First-principles data

| compound | symmetry | functional | result |
|---|---|---|---|
| C16H16BrNO5 | P21 | r2SCAN+rVV10 | nearest-neighbour H–O distance 0.98 Å; nearest-neighbour C–H distance 1.08 Å; nearest-neighbour C–O distance 1.21 Å; nearest-neighbour C–N distance 1.28 Å; nearest-neighbour C–C distance 1.35 Å; nearest-neighbour C–Br distance 1.91 Å |
| LiBeBO3 | P-1 | r2SCAN | nearest-neighbour B–O distance 1.35 Å; nearest-neighbour Be–O distance 1.57 Å; nearest-neighbour Li–O distance 1.87 Å |
| C16H6F4N4 | P21/c | r2SCAN+rVV10 | nearest-neighbour H–N distance 1.03 Å; nearest-neighbour C–H distance 1.08 Å; nearest-neighbour C–C distance 1.21 Å; nearest-neighbour C–F distance 1.33 Å; nearest-neighbour C–N distance 1.33 Å |
| TiNbSi | Pnma | r2SCAN | nearest-neighbour Nb–Si distance 2.56 Å; nearest-neighbour Ti–Si distance 2.63 Å |
| CaCuLuTe3 | P2_1/m | r2SCAN+rVV10 | nearest-neighbour Cu–Te distance 2.66 Å; nearest-neighbour Lu–Te distance 2.96 Å; nearest-neighbour Ca–Te distance 3.17 Å |
| NH4NaSO4·2H2O | P2_12_12_1 | r2SCAN+rVV10 | nearest-neighbour H–O distance 0.97 Å; nearest-neighbour N–H distance 1.03 Å; nearest-neighbour S–O distance 1.47 Å; nearest-neighbour Na–O distance 2.32 Å |
| CsLiNaP | R3m | r2SCAN+rVV10 | nearest-neighbour Li–P distance 2.67 Å; nearest-neighbour Na–Li distance 2.82 Å; nearest-neighbour Cs–Na distance 3.47 Å |
| Ca5Mg6 | C2/m | r2SCAN | nearest-neighbour Mg–Mg distance 3.06 Å; nearest-neighbour Ca–Mg distance 3.27 Å |
| A-site-ordered perovskite Co4Cu3O12Y | - | r2SCAN+U | nearest-neighbour Cu–O distance 1.85 Å; nearest-neighbour Co–O distance 1.89 Å; nearest-neighbour Y–O distance 2.48 Å |
| PtC8H12S4 | P-1 | r2SCAN+rVV10 | nearest-neighbour C–H distance 1.09 Å; nearest-neighbour C–C distance 1.39 Å; nearest-neighbour C–S distance 1.70 Å; nearest-neighbour Pt–S distance 2.25 Å |
| Ni3RuSi4Y2 | P-4m2 | r2SCAN | nearest-neighbour Ni–Si distance 2.31 Å; nearest-neighbour Ru–Si distance 2.36 Å; nearest-neighbour Y–Ni distance 3.01 Å |
| edgarbaileyite (Hg6O7Si2) | - | r2SCAN | nearest-neighbour Si–O distance 1.62 Å; nearest-neighbour Hg–O distance 2.13 Å |
| Ba2NpO5 | C2/c | r2SCAN+U | nearest-neighbour Np–O distance 1.98 Å; nearest-neighbour Ba–O distance 2.62 Å |
| Cs3F6Nb | P-1 | r2SCAN | nearest-neighbour Nb–F distance 2.07 Å; nearest-neighbour Cs–F distance 2.87 Å |
| CrFr4Te4 | I-42m | r2SCAN+rVV10 | nearest-neighbour Cr–Te distance 2.56 Å; nearest-neighbour Fr–Te distance 3.90 Å |
| Ga2Ge2O8Sr | P2_1/c | r2SCAN | nearest-neighbour Ge–O distance 1.74 Å; nearest-neighbour Ga–O distance 1.81 Å; nearest-neighbour Sr–O distance 2.58 Å |
| ZnHfN2 | P3m1 | r2SCAN | nearest-neighbour Zn–N distance 1.93 Å; nearest-neighbour Hf–N distance 2.11 Å |
| B2Fe5Nb2Si | P4/mbm | r2SCAN | nearest-neighbour Fe–B distance 2.05 Å; nearest-neighbour Fe–Si distance 2.40 Å; nearest-neighbour Nb–B distance 2.45 Å |
| Mo3S6Se2Ta | Pmm2 | r2SCAN+rVV10 | nearest-neighbour Mo–S distance 2.40 Å; nearest-neighbour Ta–S distance 2.44 Å; nearest-neighbour Mo–Se distance 2.52 Å |
| AgBr5HgRb2 | Cmc2_1 | r2SCAN+rVV10 | nearest-neighbour Ag–Br distance 2.65 Å; nearest-neighbour Hg–Br distance 2.66 Å; nearest-neighbour Rb–Br distance 3.33 Å |
| orthorhombic MnFeP | Pnma | r2SCAN | nearest-neighbour Fe–P distance 2.20 Å; nearest-neighbour Mn–P distance 2.51 Å |
| S2Y3 | R-3m | r2SCAN | nearest-neighbour Y–S distance 2.75 Å |
| CoCu7 | Fm-3m | r2SCAN | nearest-neighbour Co–Cu distance 2.53 Å; nearest-neighbour Cu–Cu distance 2.53 Å |
| KAgSn2Cl6 | P1 | r2SCAN+rVV10 | nearest-neighbour Sn–Cl distance 2.54 Å; nearest-neighbour Ag–Cl distance 2.66 Å; nearest-neighbour K–Cl distance 3.14 Å |